ZnAgZr4 (P4/mmm); r2SCAN meta-GGA; hyperbolic bandwidth 0.00 eV; average interband contribution to Im(ε) in the 800–2500 nm range 36